Computed values

Cl5 P4 S6 Ta1 in P-1, no. 2 / r²SCAN+rVV10 shifted to the HSE06 gap / refractive index extrapolated to infinite wavelength: 2.26 / ε_inf: 5.10 / index of refraction n for 589 nm light: 2.39 / Δn (long-wavelength limit): 0.200 / optical birefringence at 589 nm: 0.242 / Abbe's number: 12
Ce1 K3 Pu2 S6 in C2/m, no. 12 / r²SCAN+rVV10 shifted to the HSE06 gap / refractive index extrapolated to infinite wavelength: 2.10 / ε_inf: 4.39 / index of refraction n for 589 nm light: 2.19 / Δn (long-wavelength limit): 0.197 / optical birefringence at 589 nm: 0.268 / direct absorption edge (α = 1 μm⁻¹): 2.53 eV
Br3 Cs1 Zn1 in C2/m, no. 12 / r²SCAN+rVV10 shifted to the HSE06 gap / refractive index extrapolated to infinite wavelength: 1.77 / ε_inf: 3.15 / index of refraction n for 589 nm light: 1.81 / Δn (long-wavelength limit): 0.039 / optical birefringence at 589 nm: 0.043 / Abbe's number: 34
At2 Ge1 La2 in R-3m, no. 166 / r²SCAN+rVV10 shifted to the HSE06 gap / refractive index extrapolated to infinite wavelength: 3.40 / ε_inf: 11.6 / index of refraction n for 589 nm light: 2.75 / Δn (long-wavelength limit): 0.675 / optical birefringence at 589 nm: 0.401 / direct absorption edge (α = 1 μm⁻¹): 0.74 eV
Mn1 Na3 Np2 Se6 in C2/m, no. 12 / r²SCAN+rVV10 shifted to the HSE06 gap / refractive index extrapolated to infinite wavelength: 2.63 / ε_inf: 6.93 / index of refraction n for 589 nm light: 2.20 / Δn (long-wavelength limit): 0.459 / optical birefringence at 589 nm: 0.206 / direct absorption edge (α = 1 μm⁻¹): 1.56 eV
C13H13N3OS in P21 / r²SCAN+rVV10 shifted to the HSE06 gap / refractive index extrapolated to infinite wavelength: 1.98 / ε_inf: 3.90 / index of refraction n for 589 nm light: 2.14 / Δn (long-wavelength limit): 0.565 / optical birefringence at 589 nm: 0.749 / Abbe's number: 5.8
B1 Na2 O5 U1 in Cmcm, no. 63 / r²SCAN+U shifted to the HSE06 gap / refractive index extrapolated to infinite wavelength: 1.75 / ε_inf: 3.06 / index of refraction n for 589 nm light: 1.77 / Δn (long-wavelength limit): 0.123 / optical birefringence at 589 nm: 0.124 / Abbe's number: 46
Br6 In2 U1 in P2₁/c, no. 14 / r²SCAN+U shifted to the HSE06 gap / refractive index extrapolated to infinite wavelength: 2.00 / ε_inf: 3.99 / index of refraction n for 589 nm light: 2.08 / Δn (long-wavelength limit): 0.011 / optical birefringence at 589 nm: 0.013 / direct absorption edge (α = 1 μm⁻¹): 2.71 eV
BaIn2P2 in R-3m / r²SCAN+rVV10 shifted to the HSE06 gap / refractive index extrapolated to infinite wavelength: 3.30 / ε_inf: 10.9 / index of refraction n for 589 nm light: 4.01 / Δn (long-wavelength limit): 0.262 / optical birefringence at 589 nm: 0.503 / direct absorption edge (α = 1 μm⁻¹): 1.00 eV
F2 Na1 O2 Sb1 in P2₁/c, no. 14 / r²SCAN shifted to the HSE06 gap / refractive index extrapolated to infinite wavelength: 1.63 / ε_inf: 2.67 / index of refraction n for 589 nm light: 1.65 / Δn (long-wavelength limit): 0.051 / optical birefringence at 589 nm: 0.056 / Abbe's number: 43
LaPrGeCl2 in P3m1 / r²SCAN+rVV10 shifted to the HSE06 gap / refractive index extrapolated to infinite wavelength: 3.36 / ε_inf: 11.3 / index of refraction n for 589 nm light: 2.50 / Δn (long-wavelength limit): 0.782 / optical birefringence at 589 nm: 1.474 / direct absorption edge (α = 1 μm⁻¹): 0.87 eV
Au1 Cd1 Fr1 S2 in Cmme, no. 67 / r²SCAN+rVV10 shifted to the HSE06 gap / refractive index extrapolated to infinite wavelength: 2.28 / ε_inf: 5.21 / index of refraction n for 589 nm light: 2.40 / Δn (long-wavelength limit): 0.078 / optical birefringence at 589 nm: 0.088 / Abbe's number: 15